Crystal & Space group & System & Method & Remark & Result \\
\hline
CaY2Ag3 & P-3m1 & - & r2SCAN & - & enthalpy of formation -0.30 eV per atom \\
Ca5Ga2Mg2 & Cmce & - & r2SCAN & - & partial DOS of Ca 3d states at EF per eV and Ca atom 0.70; partial DOS of Ga 4s states at EF per eV and Ga atom 0.016; partial DOS of Ga 4p states at EF per eV and Ga atom 0.77 \\
FeIr2Mg3 & P4/mmm & - & MACE-MPA-0 (machine-learned potential) & not the ground state; without LO-TO splitting & highest optical phonon frequency at Γ 323 cm-1 \\
(001) NbPt2 surface & Immm & terminated by Pt over Nb & r2SCAN & - & change in distance of the outermost Pt atoms from the slab midplane on relaxation -0.05 angstrom \\